Calculated properties

r2SCAN+rVV10 run on Ba3Pb2(BO3)3Cl [C222_1, No. 20] finished: mass per unit volume = 5.86 g/cm³, signed distance to the hull of all other phases (positive above) = -12 meV atom⁻¹, crystal binding energy relative to isolated atoms = 5.91 eV atom⁻¹